With r²SCAN+U, scaled to measurement, we obtain for Ba2CaSeO6 (Fm-3m) a r²SCAN+U emission energy E_em of Mn²⁺ of 2.43 eV.